Computed values

According to r2SCAN+rVV10, Cs4GeP4S12 (space group C2/c) has a shear modulus G of 5.8 GPa, an elastic modulus of 15.2 GPa, a negative ratio of transverse to axial strain of 0.30, a density ρ of 3.01 g/cm^3, a bulk modulus of 12.6 GPa and a universal anisotropy index A^U of 1.4. When Cs4GeP4S12 (monoclinic) is measured, the density is 2.969 g/cm³ (calculated from X-ray cell).

According to r2SCAN meta-GGA, Co3VSc2 (space group P63/mmc) has a shear modulus G of 57.3 GPa, an elastic modulus of 150 GPa, a negative ratio of transverse to axial strain of 0.31, a density ρ of 6.38 g/cm^3, a bulk modulus of 129 GPa and a universal anisotropy index A^U of 1.1.

At the r2SCAN meta-GGA level, Rb4GeO4 (space group P21/c) shows a shear modulus G of 11.1 GPa, an elastic modulus of 29.7 GPa, a negative ratio of transverse to axial strain of 0.33, a density ρ of 4.24 g/cm^3, a bulk modulus of 28.4 GPa and a universal anisotropy index A^U of 1.1.

According to r2SCAN+rVV10, Al2Y5Sb2 (space group Cmce) has a shear modulus G of 34.3 GPa, an elastic modulus of 87.7 GPa, a negative ratio of transverse to axial strain of 0.28, a density ρ of 5.02 g/cm^3, a bulk modulus of 66.0 GPa and a universal anisotropy index A^U of 0.89.